First-principles data

| Formula | Space group | Method | Result |
|---|---|---|---|
| fluorite-type nickel disilicide | - | DFT (LDA) | unit-cell volume (Z = 4) 154.1 Å³ |
| HgSc2Se2S2 | P-3m1, no. 164 | r²SCAN+rVV10 | unit cell volume (Z = 1) 176.2 Å³ |